HfZr2TiS8 (space group C222) / PBEsol / volume of the conventional unit cell: 525.3 Å³ / number of atoms in the cell: 24 / volume per atom: 21.89 Å³